Task: estimate the r²SCAN result for MgFeGaS4 (I-4).
Answer: volume of the conventional unit cell (14 atoms) 312.8 Å³

Q: What does r²SCAN give for Tl₂GaPaF₈ (I4̄m2)?
A: The unit cell volume is 446.6 Å³, the number of atoms in the cell is 24 and the volume per atom is 18.61 Å³.

Task: estimate the SevenNet-0+D3(BJ) (machine-learned potential) result for NaVS₃ (R3c).
Answer: unit cell volume (hexagonal axes) 586.5 Å³, number of atoms in the cell 30 and volume per atom 19.55 Å³

Q: What does r²SCANh give for AlCl₃ (C2/m)?
A: The cell volume V (Z = 4) is 372.8 Å³.

Q: What does DFT-LDA give for CoZnSb (F4̄3m)?
A: The unit-cell volume is 190.4 Å³ and the number of formula units Z is 4.

Q: What does r²SCAN give for Bi2CF2 (P-3m1)?
A: The volume of the unit cell is 84.58 Å³ and the number of formula units Z is 1.

Task: estimate the PET-OMat-S (machine-learned potential) result for SnSi₅N₈ (R3̄m).
Answer: cell volume (hexagonal axes) 389.2 Å³, number of formula units Z 3 and volume per atom 9.268 Å³

Task: estimate the r²SCAN result for ZnTa₂N₃ (Cm).
Answer: volume of the unit cell 250.1 Å³ and number of formula units Z 4

Task: estimate the MS2 result for cubic antiperovskite Ca₃PbO.
Answer: unit-cell volume 114.0 Å³ and number of atoms in the cell 5

Task: estimate the GGA-PBEsol result for GaAlAsSb (R3m).
Answer: cell volume V (hexagonal axes) 308.6 Å³, number of formula units Z 3 and volume per atom 25.72 Å³

Task: estimate the HSE result for MnPt2Ga (P4/mmm) (remark: not the ground state).
Answer: cell volume V 59.77 Å³, number of formula units Z 1 and volume per atom 14.94 Å³

Task: estimate the MACE-MPA-0+D3(BJ) (machine-learned potential) result for α-quartz GeO2 (P3221).
Answer: unit cell volume (9 atoms) 123.9 Å³ and volume per atom 13.77 Å³

Task: estimate the r²SCAN result for KNdO₂ (R3̄m).
Answer: cell volume (hexagonal axes) 213.0 Å³ and number of atoms in the cell 12

Task: estimate the r²SCAN result for Hf8In (I4/mmm).
Answer: unit cell volume (Z = 2) 398.9 Å³

Q: What does MS0 give for MoSiGe (P3₂12)?
A: The unit cell volume is 126.4 Å³ and the number of atoms in the cell is 9.

Task: estimate the r²SCAN result for Li₂YScGe₂ (P4̄m2).
Answer: unit cell volume 113.1 Å³, number of formula units Z 1 and volume per atom 18.85 Å³